DFT results

r2SCAN+SOC gives holes in Dion–Jacobson RbSr2Nb3O10 a Seebeck coefficient at 900 K (doping 1e+18 per cm³) of 834 μV/K, a Seebeck coefficient at 900 K (doping 1e+19 per cm³) of 636 μV/K, a Seebeck coefficient at 900 K (doping 1e+20 per cm³) of 437 μV/K and a Seebeck coefficient at 900 K (doping 1e+21 per cm³) of 237 μV/K.